Calculated properties

At the r2SCAN+rVV10 level, perovskite-type rubidium niobate (Amm2) shows a ΔEf of -2.77 eV/atom.
According to DFT (r2SCAN), LiSrNi4P4 (P4/mmm) has a ΔEf of -0.75 eV/atom.
At the DFT (r2SCAN) level, InSnO3F (P42/m) shows a ΔEf of -1.90 eV/atom.
According to r2SCAN+rVV10, TaAs (tantalum arsenide) (I41md) has a ΔEf of -0.66 eV/atom.
At the DFT (PBEsol) level, LiCaAuSn (F-43m) shows a ΔEf of -0.66 eV/atom.
According to r2SCAN+rVV10, Be5B2C2 (P3m1) has a ΔEf of -0.14 eV/atom.
At the DFT (PBE) level, ZrTaOs2Si2 (Pmn21) shows a ΔEf of -0.69 eV/atom.
At the DFT (r2SCAN) level, SnNbS2 (P63/mmc) shows a ΔEf of -0.99 eV/atom.